First-principles data

Crystal & Space group & Method & Result \\
\hline
SrCo2P2 & I4/mmm, No. 139 & DFT (PBEsol) & conventional cell volume (Z = 2) 159.0 Å³; volume per atom 15.90 Å³ \\
Y2Fe2Br & P63/mmc & DFT (r2SCAN) & conventional cell volume 217.3 Å³; number of formula units Z 2; volume per atom 21.73 Å³ \\
Pd5SiSn & R3m, No. 160 & PET-MAD-S 1.6 (machine-learned potential) & conventional cell volume (hexagonal axes) 348.2 Å³; number of formula units Z 3; volume per atom 16.58 Å³ \\
Li3Dy & Fm-3m, No. 225 & DFT (PBEsol) & conventional cell volume (Z = 4) 388.5 Å³ \\